With r²SCAN with spin–orbit coupling, we obtain for ScGeSbO6 (P4_2nm) a valence spin splitting of 0.00 meV and a conduction spin splitting of 0.00 meV.
With r²SCAN with spin–orbit coupling, we obtain for In2HfI2Cl4 (C2/m) a valence spin splitting of 0.00 meV, a valence spin splitting coefficient α of 0.00 eV Å, a conduction spin splitting of 0.00 meV and a conduction spin splitting coefficient α of 0.00 eV Å.
With r²SCAN with spin–orbit coupling, we obtain for K2CdTe2 (Ibam) a valence spin splitting of 0.00 meV, a valence spin splitting coefficient α of 0.00 eV Å, a conduction spin splitting of 0.00 meV and a conduction spin splitting coefficient α of 0.00 eV Å.
Calculations on KZnSb (P-6m2) with r²SCAN with spin–orbit coupling yield a valence spin splitting of 0.00 meV and a conduction spin splitting of 0.00 meV.
Calculations on LiHgNpO5 (C2/c) with r²SCAN with spin–orbit coupling yield a valence spin splitting of 0.00 meV, a valence spin splitting coefficient α of 0.00 eV Å, a conduction spin splitting of 0.00 meV and a conduction spin splitting coefficient α of 0.00 eV Å.
Calculations on C9H11ClN2O (P-1) with r²SCAN with spin–orbit coupling yield a valence spin splitting of 0.00 meV, a valence spin splitting coefficient α of 0.00 eV Å, a conduction spin splitting of 0.00 meV and a conduction spin splitting coefficient α of 0.00 eV Å.
Calculations on FrCu(SO4)2 (P-1) with r²SCAN with spin–orbit coupling yield a valence spin splitting of 0.00 meV, a valence spin splitting coefficient α of 0.00 eV Å, a conduction spin splitting of 0.00 meV and a conduction spin splitting coefficient α of 0.00 eV Å.
Calculations on Ca3MoN4 (Pnma) with r²SCAN with spin–orbit coupling yield a valence spin splitting of 0.00 meV, a valence spin splitting coefficient α of 0.00 eV Å, a conduction spin splitting of 0.00 meV and a conduction spin splitting coefficient α of 0.00 eV Å.
With r²SCAN with spin–orbit coupling, we obtain for Rb2Na2CeO4 (C2/m) a valence spin splitting of 0.00 meV, a valence spin splitting coefficient α of 0.00 eV Å, a conduction spin splitting of 0.00 meV and a conduction spin splitting coefficient α of 0.00 eV Å.
Calculations on Cu2S2O7 (C2/c) with r²SCAN with spin–orbit coupling yield a valence spin splitting of 0.00 meV, a valence spin splitting coefficient α of 0.00 eV Å, a conduction spin splitting of 0.00 meV and a conduction spin splitting coefficient α of 0.00 eV Å.
Calculations on AgV3O8 (C2/m) with r²SCAN with spin–orbit coupling yield a valence spin splitting of 0.00 meV, a valence spin splitting coefficient α of 0.00 eV Å, a conduction spin splitting of 0.00 meV and a conduction spin splitting coefficient α of 0.00 eV Å.
Calculations on Pb2CdO2IBr (Cm) with r²SCAN with spin–orbit coupling yield a valence spin splitting of 60 meV, a valence spin splitting coefficient α of 0.50 eV Å and a conduction spin splitting of 21 meV.
Calculations on Na6SeO6 (R-3) with r²SCAN with spin–orbit coupling yield a valence spin splitting of 0.00 meV, a valence spin splitting coefficient α of 0.00 eV Å, a conduction spin splitting of 0.00 meV and a conduction spin splitting coefficient α of 0.00 eV Å.
Calculations on InGaSn2S5 (Cmc21) with r²SCAN with spin–orbit coupling yield a valence spin splitting of 0.00 meV, a valence spin splitting coefficient α of 0.06 eV Å and a conduction spin splitting of 37 meV.
With r²SCAN with spin–orbit coupling, we obtain for LaAtCl2 (P2_1/m) a valence spin splitting of 0.00 meV, a valence spin splitting coefficient α of 0.00 eV Å, a conduction spin splitting of 0.00 meV and a conduction spin splitting coefficient α of 0.00 eV Å.
With r²SCAN with spin–orbit coupling, we obtain for SrMgAsBr (R-3m) a valence spin splitting of 0.00 meV, a valence spin splitting coefficient α of 0.00 eV Å, a conduction spin splitting of 0.00 meV and a conduction spin splitting coefficient α of 0.00 eV Å.
With r²SCAN with spin–orbit coupling, we obtain for RbAgYF5 (C2/c) a valence spin splitting of 0.00 meV, a valence spin splitting coefficient α of 0.00 eV Å, a conduction spin splitting of 0.00 meV and a conduction spin splitting coefficient α of 0.00 eV Å.
With r²SCAN with spin–orbit coupling, we obtain for La2MgNiO6 (R-3) a valence spin splitting of 0.00 meV, a valence spin splitting coefficient α of 0.00 eV Å, a conduction spin splitting of 0.00 meV and a conduction spin splitting coefficient α of 0.00 eV Å.
With r²SCAN with spin–orbit coupling, we obtain for C15H18O4S (P-1) a valence spin splitting of 0.00 meV, a valence spin splitting coefficient α of 0.00 eV Å, a conduction spin splitting of 0.00 meV and a conduction spin splitting coefficient α of 0.00 eV Å.
Calculations on ordered Sr0.2Ca0.8O (C2/m) with r²SCAN with spin–orbit coupling yield a valence spin splitting of 0.00 meV, a valence spin splitting coefficient α of 0.00 eV Å, a conduction spin splitting of 0.00 meV and a conduction spin splitting coefficient α of 0.00 eV Å.
With r²SCAN with spin–orbit coupling, we obtain for CsRb2Pb2Br7 (C2/m) a valence spin splitting of 0.00 meV, a valence spin splitting coefficient α of 0.00 eV Å, a conduction spin splitting of 0.00 meV and a conduction spin splitting coefficient α of 0.00 eV Å.
With r²SCAN with spin–orbit coupling, we obtain for CsRbSiTe2Se (C2/m) a valence spin splitting of 0.00 meV, a valence spin splitting coefficient α of 0.00 eV Å, a conduction spin splitting of 0.00 meV and a conduction spin splitting coefficient α of 0.00 eV Å.
Calculations on NaAgCdSe2 (P3m1) with r²SCAN with spin–orbit coupling yield a valence spin splitting of 0.00 meV, a conduction spin splitting of 0.00 meV and a conduction spin splitting coefficient α of 0.10 eV Å.
With r²SCAN with spin–orbit coupling, we obtain for Rb4CuAuP2 (C2/m) a valence spin splitting of 0.00 meV, a valence spin splitting coefficient α of 0.00 eV Å, a conduction spin splitting of 0.00 meV and a conduction spin splitting coefficient α of 0.00 eV Å.
Calculations on NH4ZnBP2O8 (P-1) with r²SCAN with spin–orbit coupling yield a valence spin splitting of 0.00 meV, a valence spin splitting coefficient α of 0.00 eV Å, a conduction spin splitting of 0.00 meV and a conduction spin splitting coefficient α of 0.00 eV Å.
Calculations on RbAg2Br3 (Cmcm) with r²SCAN with spin–orbit coupling yield a valence spin splitting of 0.00 meV, a valence spin splitting coefficient α of 0.00 eV Å, a conduction spin splitting of 0.00 meV and a conduction spin splitting coefficient α of 0.00 eV Å.
Calculations on C2H8Br2Si2 (Pbca) with r²SCAN with spin–orbit coupling yield a valence spin splitting of 0.00 meV, a valence spin splitting coefficient α of 0.00 eV Å, a conduction spin splitting of 0.00 meV and a conduction spin splitting coefficient α of 0.00 eV Å.
Calculations on Ba2AgGaS4 (P2_1/c) with r²SCAN with spin–orbit coupling yield a valence spin splitting of 0.00 meV, a valence spin splitting coefficient α of 0.00 eV Å, a conduction spin splitting of 0.00 meV and a conduction spin splitting coefficient α of 0.00 eV Å.